DFT results

When Ti3Zn3C [Fd-3m] is calculated with r²SCAN, the unit cell volume is 1520 Å³ and the number of formula units Z is 16.